First-principles data

crystal & symmetry & case & functional & coefficient of the T-linear term in the electronic heat capacity [mJ/(mol K²)] \\
\hline
YRu$_{2}$Cd$_{3}$ & #191 & under an applied pressure of 15 GPa & PBEsol+DMFT & 17.826 \\
CrMoP$_{2}$ & #187 & SL with (m, n) = (2, 2) & PBEsol+DMFT & 6.096 \\
YNi2Ga & P63/mmc & - & PBEsol+DMFT & 5.972 \\
HfNb$_{2}$ & #189 & - & PBEsol+DMFT & 11.709 \\
Mg$_{6}$NiPtPd$_{4}$ & #139 & - & PBEsol+DMFT & 8.96 \\
Hf2FeMg & P4/mmm & - & PBEsol+DMFT & 12.688 \\
MgNi$_{2}$Si$_{2}$ & #139 & - & PBEsol+DMFT & 5.995 \\
LaRu$_{2}$AsP & #107 & - & PBEsol+DMFT & 5.655 \\
Mg$_{3}$Y$_{3}$RhPd$_{2}$ & #189 & - & PBEsol+DMFT & 14.130 \\
Ti$_{2}$FeCo$_{2}$ & #71 & under uniaxial strain of -2% in the [001] direction & PBEsol+DMFT & 33.375 \\
TiAg2Au & Fmmm & - & PBEsol+DMFT & 19.524 \\
NbAlN2 & P3m1 & - & PBEsol+DMFT & 4.984 \\
TiAuTl$_{2}$ & #123 & - & PBEsol+DMFT & 7.416 \\
HfRuRhIn & #129 & - & PBEsol+DMFT & 1.764 \\
CoCrP2 & P21/m & - & PBEsol+DMFT & 7.080 \\
LaFe2Ge & P63/mmc & - & PBEsol+DMFT & 54.28 \\
Zn$_{2}$SbTi$_{3}$O$_{8}$ & #166 & - & PBEsol+DMFT & 22.33 \\
CaNi$_{2}$Ga & #194 & - & PBEsol+DMFT & 7.660 \\
TiTaZnC & R3m & (11-20) surface, 4.6 Å film & PBEsol+DMFT & 10.312 \\
VTe$_{3}$ & #63 & under an applied pressure of 0.5 GPa & PBEsol+DMFT & 5.772 \\
VTaP2 & Pmc21 & - & PBEsol+DMFT & 4.828 \\
ZrTiZn$_{4}$ & #216 & under biaxial strain of +1.5% in the (001) plane & PBEsol+DMFT & 38.652 \\
Ti$_{3}$Ru$_{4}$Al & #139 & - & PBEsol+DMFT & 6.872 \\
Ru$_{2}$B$_{3}$ & #194 & [11$\bar{2}$0]–[0001] shear strain: +2.25% & PBEsol+DMFT & 2.555 \\